Calculated properties

BaCaMgBi2 in Cmc2_1 by r2SCAN+rVV10 → average phonon frequency of the Ba atoms 74 cm⁻¹, average phonon frequency of the Ca atoms 154 cm⁻¹, average phonon frequency of the Mg atoms 207 cm⁻¹, average phonon frequency of the Bi atoms 71 cm⁻¹
delafossite AgScO2 in R-3m, substitutional Sr impurity at the Ag site (Sr_{Ag}), assuming phase equilibrium with the bulk decomposition products by r2SCAN with HSE06 band edges (remark: further charges may be stable) → E_f(q = +1, E_F = E_VBM) 0.51 eV
Cd4S2SeTe in P3m1 by PET-OMat-S+D3(BJ) (machine-learned potential) → elastic modulus C44 5.08 GPa, isotropic Poisson ratio (VRH) 0.410, v_L (polycrystal) 3.431 km s⁻¹, transverse wave speed c_T in a polycrystalline solid 1.338 km s⁻¹, Debye temperature from elastic constants 148.3 K
Ba2Mg3AgGe4 in P-4m2 by DFT-r2SCAN → Ge 4p orbital occupancy per atom 3.8, DOS-weighted average of E − E_F over occupied Ge 4p states -1.87 eV
CsGd2Ag3Te5 in Cmcm by r2SCAN+rVV10 (remark: without LO-TO splitting) → ω_max(Γ) 151 cm⁻¹
AcSF in P4/nmm, S vacancy by DFT-HSE06 (remark: further charges may be stable) → (2+/+) thermodynamic transition level above the valence band edge 2.53 eV, (2+/+) thermodynamic transition level below the conduction band edge 0.39 eV
Sc4CoPdCu2 in R-3m by DFT-r2SCAN → Sc-3d N(E_F) per eV per Sc atom 0.70, Co-3d N(E_F) per eV per Co atom 0.33, Pd-4d N(E_F) per eV per Pd atom 0.16, Cu-3d N(E_F) per eV per Cu atom 0.13
Ba2CaTaSe6 in C2/m by DFT-r2SCAN → mean distance between the Se site and its first-shell neighbors 2.563 Å
Pd8B3C in P422 by DFT-PBEsol → lowest zone-center optical phonon frequency (negative if imaginary) -138.7 cm⁻¹
a-Hf0.77Si0.23O1.333N0.444 by DFT-r2SCAN (remark: a learned potential made the glass) → total dielectric constant (electronic + ionic) 17.434
CaGa2MoO6 in C2/c by r2SCAN+U → elastic modulus c46 1.4 GPa
Rb3Sm2TbTe6 in C2/m by r2SCAN+rVV10 → electron effective mass along a 0.42 m_e, effective electron mass in the b direction 0.42 m_e, conduction-band effective mass normal to the (001) plane 0.72 m_e